{"formula": "CoCu6", "sg": "R-3m", "xc": "PBEsol+DMFT", "γ [mJ/(mol K²)]": 35.357}